DFT results

Tl2Pb2Se3 (thallium lead selenide) (C2/m) was studied in r²SCAN+rVV10, where its occupation n_6s per Tl atom equals 1.8, its DOS-weighted average of E − E_VBM over occupied Tl 6s states equals -5.06 eV, its occupation n_6p per Tl atom equals 1.2, its occupation n_6s per Pb atom equals 1.9, its DOS-weighted average of E − E_VBM over occupied Pb 6s states equals -7.68 eV and its occupation n_6p per Pb atom equals 1.7. Pd4Cu3Zn2 (P-3m1) was studied in DFT (r2SCAN), where its occupation n_4d per Pd atom equals 9.5, its palladium 4d band centre (filled states only, Fermi level at zero) equals -2.89 eV, its occupation n_3d per Cu atom equals 9.8, its copper 3d band centre (filled states only, Fermi level at zero) equals -2.45 eV, its occupation n_3d per Zn atom equals 10 and its zinc 3d band centre (filled states only, Fermi level at zero) equals -7.22 eV. Within DFT (r2SCAN), Fe3InGe2 (iron indium germanide) (P6/mmm) is found to have an occupation n_4s per Ge atom of 1.5, a germanium 4s band centre (filled states only, Fermi level at zero) of -9.15 eV, an occupation n_4p per Ge atom of 2.9 and a germanium 4p band centre (filled states only, Fermi level at zero) of -3.81 eV. Within DFT (r2SCAN), SrPtAsO6 (P312) is found to have an occupation n_5d per Pt atom of 7.4, a platinum 5d band centre (filled states only, Fermi level at zero) of -4.24 eV, an occupation n_4s per As atom of 0.7, an arsenic 4s band centre (filled states only, Fermi level at zero) of -9.53 eV, an occupation n_4p per As atom of 1.1 and an arsenic 4p band centre (filled states only, Fermi level at zero) of -5.83 eV.